DFT results

formula, space group, theory, remark, result
rubidium sodium gold oxide (RbNa2AuO2), #58, DFT-PBE, -, unit cell volume 238.4 Å³; number of atoms in the cell 12
Zr4Au3, I4/mmm, DFT-r2SCAN, -, conventional cell volume 286.3 Å³; number of atoms in the cell 14
platinum oxide (Pt2O), #164, MACE-MPA-0 (machine-learned potential), doubtful: it relaxed to a cell whose proportions differ from the given one's by over 8%, unit-cell volume (3 atoms) 40.35 Å³
vanadium boride (V5B6), #65, DFT-r2SCAN, -, unit-cell volume 189.9 Å³; number of formula units Z 2